DFT results

PBEsol run on wurtzite HgTe [P63mc] finished: unit cell volume = 138.5 Å³, number of atoms in the cell = 4, volume per atom = 34.64 Å³
optB88-vdW run on HfZr3CN3 [Amm2] finished: unit cell volume (Z = 2) = 195.2 Å³
PBEsol run on Ba2Au3In4Ga [P-4m2] finished: cell volume V (Z = 1) = 255.5 Å³, volume per atom = 25.55 Å³
r2SCAN run on Tb3Ir2Ge3 [Cmcm] finished: volume of the conventional unit cell = 646.4 Å³, number of atoms in the cell = 32, volume per atom = 20.20 Å³
vdW-DF3-opt2 run on ZrNI [R-3m] finished: volume of the unit cell (hexagonal axes) = 375.7 Å³, number of formula units Z = 6
r2SCAN run on Nb3AsS3 [P63/m] finished: unit cell volume (14 atoms) = 284.1 Å³
rVV10 run on ordered Hf0.5Ti0.5Se3 [Pm] finished: volume of the conventional unit cell = 184.9 Å³, number of atoms in the cell = 8
HSE06 run on Ga6AlP6As [R3m] finished: volume of the unit cell (hexagonal axes) = 868.3 Å³, number of atoms in the cell = 42, volume per atom = 20.67 Å³
r2SCAN run on V2PdAu [P4/mmm] finished: cell volume (4 atoms) = 57.88 Å³
PBEsol run on Ca2Cu3PdGe2P2 [C2] finished: volume of the unit cell = 325.7 Å³, number of atoms in the cell = 20, volume per atom = 16.29 Å³
PBEsol run on Ir5Ni [Amm2] finished: unit cell volume = 163.4 Å³, number of formula units Z = 2, volume per atom = 13.61 Å³
PBEsol run on chalcopyrite AgAlS2 finished: volume of the unit cell (Z = 4) = 330.8 Å³, volume per atom = 20.67 Å³